First-principles data

| Compound | Theory | Remark | Average Z*(Ge) [e] | Average Z*(In) [e] | Average Z*(O) [e] | Average Z*(Zn) [e] |
|---|---|---|---|---|---|---|
| amorphous In–Zn–Ge–O (18.3 at.% In, 13 at.% Zn, 9.4 at.% Ge and 59.3 at.% O) | r2SCAN+rVV10 | a learned potential made the glass | 3.35 | 3.24 | -2.01 | 2.15 |